Computed values

r2SCAN run on Ca2La3Si3O13 (#176) finished: conventional cell volume (42 atoms) = 576.2 Å³
r2SCAN run on SrHfO3 (#148) finished: cell volume V (hexagonal axes, 30 atoms) = 443.9 Å³
r2SCAN run on SrCu2Al3 (#191) finished: volume of the conventional unit cell = 107.5 Å³, number of atoms in the cell = 6
r2SCAN+rVV10 run on K2Mg2BiSb (#99) finished: cell volume V = 193.0 Å³, number of atoms in the cell = 6, volume per atom = 32.17 Å³
LDA run on TaReSe4 (#10) finished: volume of the unit cell = 119.0 Å³, number of atoms in the cell = 6
MACE-MPA-0+D3(BJ) (machine-learned potential) run on Ga2TeSe (P3m1) finished: unit-cell volume = 429.9 Å³, number of formula units Z = 4
PBEsol run on InAl (R-3m) finished: unit cell volume (hexagonal axes, 6 atoms) = 126.8 Å³, volume per atom = 21.14 Å³
MACE-MPA-0 (machine-learned potential) run on CrNi4 (I4/m) finished: volume of the unit cell (Z = 2) = 110.8 Å³, volume per atom = 11.08 Å³
HSE06 run on Li5InO4 (#61) finished: cell volume V (Z = 8) = 814.4 Å³
r2SCAN run on Mg2Pd9Au (#123) finished: unit cell volume = 183.2 Å³, number of formula units Z = 1
r2SCAN run on Mo2Sn3Pb (#42) finished: cell volume = 510.3 Å³, number of atoms in the cell = 24
r2SCAN+rVV10 run on rock-salt HgTe (Fm-3m) finished: unit cell volume (Z = 4) = 220.9 Å³
MS2 run on HfIr (#123) finished: unit cell volume (2 atoms) = 33.79 Å³
HSE06 run on In5As4Sb (#119) finished: unit cell volume (20 atoms) = 594.1 Å³, volume per atom = 29.71 Å³
HSE06 run on RbKPtC2 (P3m1) finished: cell volume V (5 atoms) = 127.7 Å³, volume per atom = 25.54 Å³
r2SCAN run on YPd2Be5 (#12) finished: unit cell volume = 197.8 Å³, number of atoms in the cell = 16, volume per atom = 12.36 Å³